Calculations on Fe₃(PO₄)(OH)₆·3H₂O (R3m) with r²SCAN+U+rVV10 yield a unit cell volume (hexagonal axes) of 753.4 Å³, a number of atoms in the cell of 87 and a volume per atom of 8.660 Å³.